First-principles data

| Crystal | Space group | System | Functional | Remark | Total magnetic moment per atom [Bohr magnetons per atom] |
|---|---|---|---|---|---|
| Nb2Se3S | P-3m1 | - | r²SCAN+rVV10 | - | 0.00 |
| alpha-Fe2O3 | R-3c | (11-20) surface, 4.7 Å film | PBEsol | - | 1.20 |
| B1 CrC | - | - | LDA | - | 0.04 |
| Rh-Pt-Ga compound RhPtGa | Pnma | - | r2SCAN | - | 0.11 |
| neodymium scandium indium oxide Nd2ScInO6 | P31m | - | r²SCAN+rVV10 | 4f moments left out | 0.00 |
| titanium cadmium nitride Ti4Cd2N | Fd-3m | - | r²SCAN+rVV10 | - | 0.00 |
| potassium lithium chromium hydride K2LiCrH6 | P-3m1 | - | r2SCAN | - | 0.00 |
| MnCu4ZnAlGa | P4/mmm | - | TM | - | 0.42 |
| Cu2AsF6 | C2/c | - | r²SCAN+rVV10 | - | 0.11 |
| Lu-Ru compound LuRu2 | P6_3/mmc | - | r2SCAN | the magnetic order is undecided | 0.07 |
| Ti-Rh-Sn compound TiRhSn | P6_3/mmc | - | r2SCAN | - | 0.00 |
| potassium dysprosium oxide KDyO2 | R-3m | - | HSE06 | - | 1.25 |
| potassium barium plutonium oxide K2BaPu3O12 | P-1 | - | r2SCAN | - | 0.11 |
| AgFe2SbTe4 | Aem2 | -2.4% biaxial strain in the (001) plane | PBEsol | - | 0.04 |
| NaTlFe2O4 | C2 | - | PBEsol | - | 0.00 |
| PbNi(SeO3)2 | Cmc2_1 | - | r²SCAN+U | - | 0.00 |
| gadolinium yttrium chromium oxide GdYCr2O8 | I-4m2 | - | r²SCAN+U | - | 0.75 |
| Mn-Fe-Pd compound MnFe2Pd3 | P4/mmm | - | vdW-DF-C09 | not the ground state | 1.78 |
| Co21Zn2C6 | Fm-3m | - | PBEsol | the magnetic order is undecided | 0.54 |
| 1111-type CaFeAsF | - | - | r2SCAN | - | 0.00 |
| L11 CuNi | - | - | optB86b-vdW | doubtful | 0.00 |
| Sc-Ni-Zn compound Sc12Ni5Zn | Immm | - | r2SCAN | - | 0.00 |
| potassium sodium gold antimonide KNaAuSb | Pmmn | - | r²SCAN+rVV10 | - | 0.00 |
| samarium copper germanide SmCu2Ge2 | I4/mmm | - | PBEsol+SOC | not the ground state | 1.12 |
| MnPaF6 | R-3 | - | r²SCAN+U | - | 0.75 |
| Ni-Pt compound NiPt5 | Cmmm | - | r2SCAN | - | 0.36 |
| Y-Pd-Al compound Y6PdAl | I4/mmm | - | r2SCAN | - | 0.00 |
| magnesium beryllium sulfide MgBeS2 | I-42d | - | r²SCAN+rVV10 | - | 0.00 |
| AlSiS3 | C2/m | - | r²SCAN+rVV10 | - | 0.00 |
| Ba2OsOF6 | Cc | - | r2SCAN | - | 0.00 |
| Sc-Mn-Al compound Sc2MnAl | P4/mmm | - | r2SCAN | - | 0.75 |
| C12H10Cl2CuN2O5 | P-1 | - | r²SCAN+rVV10 | - | 0.03 |